Simulation summary

Within r2SCAN+U, FeBPO$_{6}$H$_{2}$ (P3$_{2}$21) is found to have a Curie point T$_{c}$ of 0.83 K, a magnetic ordering temperature in the mean-field approximation of 7.4 K, a T$_{CW}$ of 7.4 K and a magnon bandwidth of 2.1 meV.